Within r²SCAN, rhombohedral BeMg3O8Si2 (R3) is found to have a unit-cell volume (hexagonal axes, 126 atoms) of 1423 Å³.

Within GFN1-xTB (tight binding), trigonal GeSi2 (P3m1) is found to have a cell volume of 136.3 Å³ and a number of formula units Z of 2.

tetragonal Ba2Gd2O5 (P4mm) was studied in r2SCAN+rVV10, where its unit cell volume (9 atoms) equals 167.2 Å³.

Within MACE-MPA-0 (machine-learned potential), monoclinic gallium niobate (C2/m) is found to have a volume of the conventional unit cell of 312.3 Å³ and a number of formula units Z of 4.